TlPbO(AsO4) [C2/c] by DFT (r2SCAN) -> average volume of thallium atoms by Bader partitioning 16.2 Å3, average volume of lead atoms by Bader partitioning 21.4 Å3, average volume of arsenic atoms by Bader partitioning 8.0 Å3, average volume of oxygen atoms by Bader partitioning 14.8 Å3
Mg5HfIn6 [Immm] by DFT (r2SCAN) -> average volume of magnesium atoms by Bader partitioning 7.8 Å3, average volume of hafnium atoms by Bader partitioning 21.6 Å3, average volume of indium atoms by Bader partitioning 34.1 Å3
Sc8SbTe3 [Pm] by DFT (r2SCAN) -> average volume of scandium atoms by Bader partitioning 16.5 Å3, average volume of antimony atoms by Bader partitioning 38.6 Å3, average volume of tellurium atoms by Bader partitioning 37.3 Å3
aluminate sodalite Sr4Al6O12Se by DFT (r2SCAN) -> average volume of strontium atoms by Bader partitioning 20.0 Å3, average volume of aluminum atoms by Bader partitioning 3.5 Å3, average volume of oxygen atoms by Bader partitioning 20.1 Å3, average volume of selenium atoms by Bader partitioning 61.8 Å3
Y2Pt5Ga [I4mm] by DFT (r2SCAN) -> average volume of yttrium atoms by Bader partitioning 12.9 Å3, average volume of platinum atoms by Bader partitioning 20.5 Å3, average volume of gallium atoms by Bader partitioning 14.9 Å3
CoRhS4 [P21/c] by DFT (r2SCAN) -> average volume of cobalt atoms by Bader partitioning 10.2 Å3, average volume of rhodium atoms by Bader partitioning 14.1 Å3, average volume of sulfur atoms by Bader partitioning 16.5 Å3
Sr3Fe3TaSi2O14 [P321] by r2SCAN+U -> average volume of strontium atoms by Bader partitioning 17.3 Å3, average volume of iron atoms by Bader partitioning 8.8 Å3, average volume of tantalum atoms by Bader partitioning 8.9 Å3, average volume of silicon atoms by Bader partitioning 2.9 Å3, average volume of oxygen atoms by Bader partitioning 15.4 Å3
AgIn6Ga3 [P21/c] by DFT (r2SCAN) -> average volume of silver atoms by Bader partitioning 22.0 Å3, average volume of indium atoms by Bader partitioning 25.0 Å3, average volume of gallium atoms by Bader partitioning 20.8 Å3
Sc3Au4In [P4/mmm] by DFT (r2SCAN) -> average volume of scandium atoms by Bader partitioning 10.9 Å3, average volume of gold atoms by Bader partitioning 25.8 Å3, average volume of indium atoms by Bader partitioning 18.8 Å3
Li2BeCl4 [Pnma] by DFT (r2SCAN) -> average volume of lithium atoms by Bader partitioning 3.7 Å3, average volume of beryllium atoms by Bader partitioning 1.8 Å3, average volume of chlorine atoms by Bader partitioning 30.6 Å3
LiCa2Pd3 [R-3m] by DFT (r2SCAN) -> average volume of lithium atoms by Bader partitioning 3.3 Å3, average volume of calcium atoms by Bader partitioning 14.1 Å3, average volume of palladium atoms by Bader partitioning 26.7 Å3
C17H17ClN2O2 [Pc] by r2SCAN+rVV10 -> average volume of carbon atoms by Bader partitioning 9.8 Å3, average volume of hydrogen atoms by Bader partitioning 6.0 Å3, average volume of oxygen atoms by Bader partitioning 15.3 Å3, average volume of nitrogen atoms by Bader partitioning 14.8 Å3, average volume of chlorine atoms by Bader partitioning 30.9 Å3
MgV3O7 [Pnma] by r2SCAN+U -> average volume of magnesium atoms by Bader partitioning 5.1 Å3, average volume of vanadium atoms by Bader partitioning 8.0 Å3, average volume of oxygen atoms by Bader partitioning 14.7 Å3
SrPt3Cu2 [P6/mmm] by DFT (r2SCAN) -> average volume of strontium atoms by Bader partitioning 17.2 Å3, average volume of platinum atoms by Bader partitioning 20.9 Å3, average volume of copper atoms by Bader partitioning 12.3 Å3
ScMgCo [I4mm] by DFT (r2SCAN) -> average volume of scandium atoms by Bader partitioning 13.3 Å3, average volume of magnesium atoms by Bader partitioning 10.2 Å3, average volume of cobalt atoms by Bader partitioning 30.5 Å3
Sr3Pt3Sn [Cmcm] by DFT (r2SCAN) -> average volume of strontium atoms by Bader partitioning 19.9 Å3, average volume of platinum atoms by Bader partitioning 31.1 Å3, average volume of tin atoms by Bader partitioning 28.5 Å3
Sb2AsP [Pm] by r2SCAN+rVV10 -> average volume of antimony atoms by Bader partitioning 25.1 Å3, average volume of arsenic atoms by Bader partitioning 24.5 Å3, average volume of phosphorus atoms by Bader partitioning 24.0 Å3
M'-fergusonite holmium orthotantalate by DFT (r2SCAN) -> average volume of holmium atoms by Bader partitioning 12.4 Å3, average volume of tantalum atoms by Bader partitioning 9.4 Å3, average volume of oxygen atoms by Bader partitioning 12.7 Å3
BaIn2Bi2 [P63/mmc] by r2SCAN+rVV10 -> average volume of barium atoms by Bader partitioning 30.2 Å3, average volume of indium atoms by Bader partitioning 31.9 Å3, average volume of bismuth atoms by Bader partitioning 46.4 Å3
Ca2Pt3Si [R-3m] by DFT (r2SCAN) -> average volume of calcium atoms by Bader partitioning 12.4 Å3, average volume of platinum atoms by Bader partitioning 22.8 Å3, average volume of silicon atoms by Bader partitioning 14.2 Å3
Pd5AgAu12 [C2/m] by DFT (r2SCAN) -> average volume of palladium atoms by Bader partitioning 15.4 Å3, average volume of silver atoms by Bader partitioning 14.8 Å3, average volume of gold atoms by Bader partitioning 17.4 Å3
ScHfNiPt [F-43m] by DFT (r2SCAN) -> average volume of scandium atoms by Bader partitioning 10.2 Å3, average volume of hafnium atoms by Bader partitioning 13.9 Å3, average volume of nickel atoms by Bader partitioning 17.8 Å3, average volume of platinum atoms by Bader partitioning 25.9 Å3
HgAs2 [P21/c] by r2SCAN+rVV10 -> average volume of mercury atoms by Bader partitioning 28.4 Å3, average volume of arsenic atoms by Bader partitioning 25.4 Å3
Ba2Mg6Al [C2/m] by DFT (r2SCAN) -> average volume of barium atoms by Bader partitioning 32.1 Å3, average volume of magnesium atoms by Bader partitioning 25.4 Å3, average volume of aluminum atoms by Bader partitioning 51.0 Å3
Cr2IrAl2B2 [Cmmm] by DFT (r2SCAN) -> average volume of chromium atoms by Bader partitioning 10.2 Å3, average volume of iridium atoms by Bader partitioning 24.7 Å3, average volume of aluminum atoms by Bader partitioning 4.7 Å3, average volume of boron atoms by Bader partitioning 9.4 Å3
La8Zn2Al [C2/m] by DFT (r2SCAN) -> average volume of lanthanum atoms by Bader partitioning 30.5 Å3, average volume of zinc atoms by Bader partitioning 30.8 Å3, average volume of aluminum atoms by Bader partitioning 37.1 Å3
Sc4MgRhIr2 [R-3m] by DFT (r2SCAN) -> average volume of scandium atoms by Bader partitioning 10.6 Å3, average volume of magnesium atoms by Bader partitioning 6.7 Å3, average volume of rhodium atoms by Bader partitioning 22.7 Å3, average volume of iridium atoms by Bader partitioning 33.9 Å3
Ca3AgSi3 [C2/m] by DFT (r2SCAN) -> average volume of calcium atoms by Bader partitioning 14.6 Å3, average volume of silver atoms by Bader partitioning 24.4 Å3, average volume of silicon atoms by Bader partitioning 29.9 Å3
YMgSb [I4/mmm] by r2SCAN+rVV10 -> average volume of yttrium atoms by Bader partitioning 18.2 Å3, average volume of magnesium atoms by Bader partitioning 11.6 Å3, average volume of antimony atoms by Bader partitioning 44.5 Å3
Cu5Ge [R32] by DFT (r2SCAN) -> average volume of copper atoms by Bader partitioning 11.5 Å3, average volume of germanium atoms by Bader partitioning 14.4 Å3
K3Tl3CaI8 [R-3m] by r2SCAN+rVV10 -> average volume of potassium atoms by Bader partitioning 22.8 Å3, average volume of thallium atoms by Bader partitioning 34.1 Å3, average volume of calcium atoms by Bader partitioning 14.9 Å3, average volume of iodine atoms by Bader partitioning 55.4 Å3
RbNa2GeF8 [P2/m] by DFT (r2SCAN) -> average volume of rubidium atoms by Bader partitioning 25.2 Å3, average volume of sodium atoms by Bader partitioning 8.7 Å3, average volume of germanium atoms by Bader partitioning 5.4 Å3, average volume of fluorine atoms by Bader partitioning 15.9 Å3